Calculated properties

Crystal  Symmetry  Case  Method  Result
RhYCa3O6  R-3c  at 300 K  DFT (r2SCAN)  κ-weighted median phonon group velocity for transport along the least conductive direction 2.3 km/s; median lifetime of heat-carrying phonons along the direction of lowest thermal conductivity 3.4 ps
2H-lanthanum dibromide  -  at 600 K  r2SCAN+rVV10  median vg of heat-carrying phonons along the κ_max direction 1.4 km/s; median phonon lifetime (heat-carrying modes, κ_max direction) 6.9 ps
AuSrF6  P-1  at 300 K  DFT (r2SCAN)  κ-weighted median phonon group velocity for transport along the least conductive direction 1.1 km/s; median lifetime of heat-carrying phonons along the direction of lowest thermal conductivity 2.1 ps
ScBr3  R-3  at 300 K  r2SCAN+rVV10  median vg of heat-carrying phonons along the κ_max direction 1.3 km/s; median phonon lifetime (heat-carrying modes, κ_max direction) 9.0 ps
GeTeSe  P1  at 300 K  r2SCAN+rVV10  median vg of heat-carrying phonons along the κ_max direction 1.4 km/s; median phonon lifetime (heat-carrying modes, κ_max direction) 6.9 ps
SmKS2  R-3m  at 600 K  r2SCAN+rVV10  κ-weighted median phonon group velocity for transport along the least conductive direction 1.7 km/s; median lifetime of heat-carrying phonons along the direction of lowest thermal conductivity 13 ps
MnP2O8  C2/c  at 600 K  r2SCAN+U  median vg of heat-carrying phonons along the κ_max direction 3.1 km/s; median phonon lifetime (heat-carrying modes, κ_max direction) 3.2 ps
MnNiTeS  R3m  at 300 K  r2SCAN+rVV10  median vg of heat-carrying phonons along the κ_max direction 1.6 km/s; median phonon lifetime (heat-carrying modes, κ_max direction) 15 ps
TiSn2O4  P42/mbc  at 300 K  DFT (r2SCAN)  κ-weighted median phonon group velocity for transport along the least conductive direction 2.0 km/s; median lifetime of heat-carrying phonons along the direction of lowest thermal conductivity 14 ps
Dy2S3 (dysprosium(III) sulfide)  Pnma  at 600 K  DFT (r2SCAN)  κ-weighted median phonon group velocity for transport along the least conductive direction 1.8 km/s; median lifetime of heat-carrying phonons along the direction of lowest thermal conductivity 5.5 ps
kieserite (MgSO4·H2O)  -  at 300 K  DFT (r2SCAN)  median phonon group velocity (heat-carrying modes) 3.1 km/s
HfNaCsO3  Cmcm  at 600 K  DFT (r2SCAN)  median vg of heat-carrying phonons along the κ_max direction 2.2 km/s; median phonon lifetime (heat-carrying modes, κ_max direction) 3.6 ps